DFT results

At the RPBE level, MoI2 (Cmce) (remark: it relaxed far from the starting structure) shows a spin magnetic moment μ$_S$ on the molybdenum atom of 0.00 Bohr magnetons.